Within DFT-r2SCAN, MgCoP (space group Pnma) is found to have a stiffness matrix element C11 of 257 GPa, a stiffness matrix element C12 of 48.8 GPa, a stiffness matrix element C13 of 67.7 GPa, a stiffness matrix element C22 of 257 GPa, a stiffness matrix element C23 of 104 GPa and a stiffness matrix element C33 of 240 GPa. Within r2SCAN+rVV10 with HSE06 band edges, Fm-3m Pd(111) on Fd-3m C(111), fit 2 (remark: this method failed a lab check: a barrier's change between two metals on one substrate) is found to have a Schottky barrier Φn of 4.07 eV and a Schottky barrier Φp of 1.24 eV. In the lab, Pd on C (diamond) shows a Schottky barrier for holes of -0.27 eV (hydrogen-terminated surface). Within PET-OMAD-S (machine-learned potential), the (001) surface of TaV2Si6 (space group C222) (12.8 Å film) is found to have a specific surface energy of 2.16 J/m². Within DFT-PBEsol, Mn4AlC2As (space group P-6m2) (spins ferromagnetic) is found to have a net magnetization of 0.79 Bohr magnetons per atom.